[HSE06 + SOC] pseudowollastonite-type SrGeO3 [C2/c], conduction electrons: Seebeck coefficient at 600 K and a carrier concentration of 1e+18 cm⁻³ = -479 μV K⁻¹, Seebeck coefficient at 600 K and a carrier concentration of 1e+19 cm⁻³ = -284 μV K⁻¹, Seebeck coefficient at 600 K and a carrier concentration of 1e+20 cm⁻³ = -114 μV K⁻¹
[DFT (r2SCAN)] Cl2 Hg2 P1 [C2/m], Cu_Hg center (next to 1 Cl and 1 P), 1 out of 12: substitution energy E_sub = 0.70 eV
[r²SCAN+rVV10] Cu3 Ga1 Te4 [I-42m]: E_f = -0.19 eV per atom
[r²SCAN+rVV10] pyrite-type MnTe2 [Pa-3], (100) surface, ending in half a plane of Mn over Te: on-site magnetic moment μ of the outermost Mn atoms = 3.68 μB